Calculated properties

[DFT (r2SCAN)] LaSc5In4 (space group P4/mmm): elastic tensor component C11 = 83.7 GPa, elastic tensor component C12 = 37.4 GPa, elastic tensor component C13 = 54.9 GPa, elastic tensor component C33 = 68.4 GPa, elastic tensor component C44 = 55.3 GPa, elastic tensor component C66 = 46.9 GPa
[DFT (r2SCAN)] SrY2TiN4 (space group Cmcm, No. 63): elastic tensor component C11 = 262 GPa, elastic tensor component C12 = 65.7 GPa, elastic tensor component C13 = 82.5 GPa, elastic tensor component C22 = 254 GPa, elastic tensor component C23 = 63.9 GPa, elastic tensor component C33 = 253 GPa